Ta4Nb3Zn (P4/mmm, #123) was studied in DFT (r2SCAN), where its plasma energy ħω_p equals 5.66 eV, its Fermi velocity vF (rms) equals 4.36 ×10⁵ m/s, its electrical resistivity times electron MFP equals 7.13 ×10⁻¹⁶ Ω m², its minimum plasma energy ħω_p equals 3.48 eV, its maximum Drude plasma frequency equals 6.48 eV and its best-axis ρλ equals 5.56 ×10⁻¹⁶ Ω m².
Within r²SCAN+rVV10, UH12C8O6 (P-1, #2) is found to have a ΔEf of -0.8 eV per atom.